[DFT-r2SCAN] CsCl-type YIr: ρ = 11.70 g/cm^3, decomposition energy (negative if stable) = -14 meV atom⁻¹, cohesive energy of the solid = 6.48 eV per atom, density of states at the Fermi energy = 0.25 per eV per atom
[r²SCAN+rVV10] monoclinic RbGe3AsS5 (space group C2, monoclinic): ρ = 3.58 g/cm^3, decomposition energy (negative if stable) = 33 meV atom⁻¹, cohesive energy of the solid = 3.69 eV per atom
[DFT-PBEsol] tetragonal RuCu2 (space group I4/mmm, tetragonal): bulk resistivity × MFP, basal plane = 4.782 10⁻¹⁶ Ω m², ρλ along the c-axis = 16.95 10⁻¹⁶ Ω m²
[DFT-HSE06] orthorhombic Rb2Pd3Te4 (space group Fmmm, orthorhombic): computed minimum direct band gap = 1.23 eV
[r²SCAN+rVV10] NaLiBa2F6 (space group Fm-3m): net spin moment = 0.00 μ_B/atom
[DFT (LDA)] tetragonal BeHgS2 (space group P-4m2, tetragonal): computed bandgap = 1.12 eV
[DFT-PBEsol] wurtzite cadmium sulfide (space group P6_3mc, hexagonal), external pressure of 3 GPa: electron effective mass m* = 0.12 m₀; vs measured: CdS (wurtzite, P63mc) at ambient pressure: electron mass 0.208 m_e
[DFT-PBEsol] NaCl-type thallium iodide (remark: doubtful): Grüneisen parameter at room temperature = 1.932; vs measured: TlI (orthorhombic, Cmcm): Grüneisen parameter 3.27 (macroscopic)